Calculations on SrAgZnGa [R3m, rhombohedral] (lattice fixed to that of SrPdZnGa) with DFT (PBEsol) (remark: doubtful) yield a Drude plasma frequency for light polarized along c of 3.088 eV and a ρλ figure of merit for c-axis transport of 33.57 10⁻¹⁶ Ω m².